Computed values

Within MACE-MPA-0 (machine-learned potential), InPbI3 in Cmcm is found to have a unit cell volume (Z = 4) of 866.6 Å³.
Within TPSS, MgHg3Se3Te in Pmm2 is found to have a volume of the unit cell (8 atoms) of 248.7 Å³ and a volume per atom of 31.09 Å³.
Sc4TiTa2N8 in C2/m was studied in DFT-r2SCAN, where its unit cell volume equals 342.3 Å³ and its number of formula units Z equals 2.
Within DFT-r2SCAN, Al24GeSi5O48 in P2/m is found to have a unit cell volume of 746.5 Å³ and a number of atoms in the cell of 78.